Within r2SCAN+rVV10 with HSE06 band edges, the Te vacancy (V_Te) in SeTeZn2 (No. 122) (in the growth environment that most promotes this defect) is found to have a charge-state +2 formation energy (E_F at the VB maximum) of 0.34 eV, a charge-state +1 formation energy (E_F at the VB maximum) of 1.80 eV, a charge-state 0 formation energy (E_F at the VB maximum) of 2.34 eV, a charge-state -1 formation energy (E_F at the VB maximum) of 4.25 eV and a charge-state -2 formation energy (E_F at the VB maximum) of 5.72 eV.

Antisite Sb on the In sublattice (Sb_In) in AlIn3Sb4 (No. 215) was studied in r2SCAN+rVV10 with HSE06 band edges (remark: further charges may be stable), where its charge-state transition level (2+/1+) referenced to the VBM equals 0.30 eV, its charge-state transition level (2+/1+) under the CBM equals 0.54 eV, its charge-state transition level (1+/0) referenced to the VBM equals 0.65 eV and its donor ionization energy (1+/0) equals 0.19 eV.

Within r2SCAN+SOC, CeO6PtSr2 (No. 14) is found to have a spin splitting of the valence band of 0.00 meV, a linear spin-splitting coefficient for holes of 0.00 eV Å, a conduction-electron spin splitting of 0.00 meV and a spin-splitting parameter α of the conduction band of 0.00 eV Å.

CsS4Sb2 (No. 2) was studied in HSE06+SOC, where its σ/τ (undoped, best-conducting axis, 900 K) equals 9.7e-05 ×10¹⁸ per Ω m s, its undoped σ/τ along the second-best conducting axis at 900 K equals 3.7e-05 ×10¹⁸ per Ω m s and its electrical conductivity divided by relaxation time (undoped, third-best conducting axis, 900 K) equals 1.9e-05 ×10¹⁸ per Ω m s.

B2Nb2Ta (No. 127) was studied in DFT (r2SCAN), where its average imaginary part of the interband relative permittivity (800–2500 nm) equals 32.

IrFe5 (C2/m) was studied in PET-OMat-S (machine-learned potential), where its shear modulus (VRH average) equals 71.45 GPa, its Hill Young's modulus E_H equals 178.7 GPa, its VRH Poisson's ratio equals 0.251, its longitudinal sound speed in the polycrystalline material equals 4.395 km/s, its transverse wave speed c_T in a polycrystalline solid equals 2.536 km/s and its Debye temperature derived from elastic moduli equals 368.8 K.

Within DFT (r2SCAN), Hg2Na3 (No. 136) is found to have an unscreened Drude plasma energy of 4.05 eV, a smallest principal Drude plasma energy ħω_p of 3.31 eV, a lowest bulk plasmon energy of 7.25 eV, a localized surface plasmon resonance quality factor −ε_1/ε_2 at 633 nm of 2.9, an opaque-surface solar absorptance α_sol of 22 % and a visible light transmission (VLT) through a 10 nm film of 62 %.

Within DFT (r2SCAN), CoIrMn6 (No. 38) is found to have a main component V_zz of the EFG tensor at Co of 1.33 ×10²¹ V/m², an electric field gradient asymmetry η at the cobalt nucleus of 0.21, an abs(C_Q) for Co of 13.5 MHz and a highest pure quadrupole resonance frequency of cobalt of 2.88 MHz.

Ca(100) on an AlInN2(100) [wurtzite (11-20)] substrate was studied in r2SCAN+rVV10, where its shortest film–substrate distance equals 2.17 Å and its interface dipole equals -1.72 eV.

Within DFT (LDA), AuBaMg (101) (No. 129) (11.9 Å thick layer) is found to have a computed energy gap of 0.0 eV.

Within DFT (r2SCAN), Bi3In4S10 (P-1) is found to have a n(S 3p) per atom summed over filled states of 4.7 and a S 3p-band center vs. VBM (occupied states) of -2.55 eV.

MnSi2V (No. 216) was studied in DFT (r2SCAN) (remark: doubtful), where its E_f equals 0.0 eV atom⁻¹.

In2NbS6Ta2 (No. 155) was studied in DFT (r2SCAN), where its avg. Bader vol. (In) equals 31.2 Å^3, its avg. Bader vol. (Ta) equals 13.2 Å^3, its avg. Bader vol. (Nb) equals 13.0 Å^3 and its avg. Bader vol. (S) equals 23.5 Å^3.

Within r2SCAN+rVV10, HgLiNaTe2 (No. 12) is found to have an abs(C_Q) for Li of 0.046 MHz and a highest pure quadrupole resonance frequency of lithium of 0.027 MHz.

SrThAs2 (R-3m) was studied in hybrid DFT (HSE06), where its computed minimum direct band gap equals 1.16 eV, its computed band gap with SOC equals 0.60 eV and its computed min. direct gap (incl. SOC) equals 0.99 eV.

Rb3MgTiBr9 (P63) was studied in DFT (r2SCAN), where its net spin moment equals 0.0 Bohr magnetons per atom.

Within r2SCAN+U, MgO6Ti3 (No. 148) is found to have a band gap pressure coefficient of -3.7 meV/GPa, a computed band-gap deformation potential dE_g/d ln V of 0.56 eV, a computed volume deformation potential of the minimum direct band gap of -0.16 eV, a d ln μ/d ln V of the magnetic moment μ of 0.53 and a bulk modulus (K) of 153 GPa.

Mg on the Al site adjacent to Ti on the Al site (Mg_Al–Ti_Al) in α-Al2O3 was studied in hybrid DFT (HSE06) (remark: shallow levels aren't counted), where its highest stable charge state equals 1 e and its minimum stable defect charge q equals -2 e.

Ca2LaZn (No. 139) was studied in DFT (r2SCAN), where its mean Bader charge on lanthanum atoms equals 0.61 e and its mean Bader charge on zinc atoms equals -2.26 e.

Within DFT (r2SCAN), Pd6AuAs (C2/m) is found to have an optical reflectivity R at 450 nm of 53 %, an optical reflectivity R at 550 nm of 59 %, an optical reflectivity R at 633 nm of 63 % and an optical reflectivity R at 650 nm of 63 %.

Within DFT (r2SCAN), Pd6TiY (No. 123) (remark: metallic, and in good metals electrons carry most of the heat) is found to have a ratio of bulk modulus to shear modulus of 2.23, a longitudinal wave speed c_L of 5.07 km/s, a v_t of 2.68 km/s, an average sound speed v_avg of 3.00 km/s, a θ_Debye of 355 K and a κ_min of 0.92 W m-1 K-1.

MnO8Sc2Te (No. 65) (evaluated at temperature T = 300 K) was studied in r2SCAN+U, where its cubic anharmonic force as a percentage of the harmonic force at classical thermal displacements equals 13, its percentage contribution of four-phonon processes to the scattering of heat-carrying phonons equals 4 and its coherences' conductivity κ_C as a percentage of total lattice thermal conductivity equals 2.

HfP2 (No. 62) was studied in HSE06+SOC, where its thermoelectric power of the undoped crystal parallel to the c axis at 300 K equals -4 uV/K, its thermoelectric power of the undoped crystal parallel to the c axis at 600 K equals -3 uV/K and its thermoelectric power of the undoped crystal parallel to the c axis at 900 K equals -1 uV/K.

Within DFT (r2SCAN), Ga2Nd3Ni6 (No. 229) is found to have an elastic modulus c11 of 138 GPa, an elastic modulus c12 of 77.8 GPa and an elastic modulus c44 of 58.2 GPa.